First-principles data

LDA predicts that Cu2TlInSe4 [I-4] has an excess enthalpy over a mechanical mixture of I-42d CuInSe2 and I-42d CuTlSe2 of 0.872 meV per atom.